With HSE, we obtain for SrZnGaN [P4/nmm] (remark: doubtful: it includes the strain energy of another functional's geometry) a heat of formation of -0.38 eV/atom.
With r²SCAN, we obtain for the inner-shell 4d electrons of Lu atoms in Lu$_2$Ru$_2$O$_7$ [Fd$\bar{3}$m] (reference: lutetium, in space group 194) a chemical shift of the core level of 0.31 eV, an initial-state shift of -1.45 eV and a final-state part of the XPS binding energy shift of 1.75 eV.
Calculations on strontium yttrium ruthenate (Sr$_2$YRuO$_6$) [Fm$\bar{3}$m] with r²SCAN yield a ΔE$_{hull}$ of 38 meV atom⁻¹, a cohesive energy of the solid of 5.80 eV/atom and a density of 5.51 g/cm³.
With HSE, we obtain for the (110) surface of Sc4Te4Se [C2/m] (15.1 Å film) a DOS near E$_F$ (about ±0.2 eV) of 0.362 states/eV per atom.
Calculations on Ti$_5$VGa$_6$ [Immm] with r²SCAN yield a modulus of elasticity in shear of 81.3 GPa, an elastic modulus of 200 GPa, a ν of 0.23, a density of 6.44 g/cm³, an inverse volume compressibility of 122 GPa and an elastic anisotropy index Aᵁ of 0.64.
Calculations on C$_{13}$H$_{19}$NO$_3$ [P2$_1$] with r²SCAN+rVV10 yield an elastic constant C$_{11}$ of 21.9 GPa, an elastic constant C$_{12}$ of 7.8 GPa, an elastic constant C$_{13}$ of 14.0 GPa, an elastic constant C$_{22}$ of 23.4 GPa, an elastic constant C$_{23}$ of 11.8 GPa and an elastic constant C$_{33}$ of 25.7 GPa.
With r²SCAN, we obtain for Cs$_2$RbZrOF$_5$ [I4mm] a conduction-band effective mass of 0.51 m_e.
With r²SCAN, we obtain for BaPt$_3$Al$_2$ [P6/mmm] a reflectance (λ = 450 nm) of 55 %, a reflectance (λ = 550 nm) of 66 %, a reflectance (λ = 633 nm) of 69 % and a reflectance (λ = 650 nm) of 70 %.